C15 HfCo₂ [Fd3̄m, cubic] by r2SCAN+rVV10 → unit-cell volume (Z = 8) 323.8 Å³
Sc2ZrInP2S2 [R-3m] by r2SCAN meta-GGA → unit-cell volume (hexagonal axes, 24 atoms) 493.4 Å³, volume per atom 20.56 Å³
Al(IO₃)₃ [P6₃, hexagonal] by r2SCAN meta-GGA → unit-cell volume 369.7 Å³, number of atoms in the cell 26
SrS₃ [P4̄2₁m, tetragonal] by WC → unit-cell volume 170.6 Å³, number of formula units Z 2
YMgLa₂ [Fm3̄m, cubic] by optB88-vdW → unit-cell volume (16 atoms) 517.0 Å³
Fe4BeB [I422] by r2SCAN meta-GGA → unit-cell volume 116.0 Å³, number of atoms in the cell 12
Na₂Li₂B₂O₅ [P1, triclinic] by MACE-MPA-0 (machine-learned potential) → unit-cell volume (Z = 2) 235.1 Å³, volume per atom 10.69 Å³
Mg₆ZnSe₃Te₄ [R3m, rhombohedral] by AM05 → unit-cell volume (hexagonal axes, 42 atoms) 1261 Å³
La5ScO9 [R3] by DFT (PBEsol) → unit-cell volume (hexagonal axes, Z = 3) 697.5 Å³
WC-type ZrS by r2SCAN+rVV10 → unit-cell volume 35.52 Å³, number of formula units Z 1, volume per atom 17.76 Å³
Zr₃MoRu₂Si₃ [Amm2, orthorhombic] by r2SCAN meta-GGA → unit-cell volume 289.7 Å³, number of formula units Z 2
NbGeAs [P4/nmm] by r2SCAN meta-GGA → unit-cell volume 102.2 Å³, number of formula units Z 2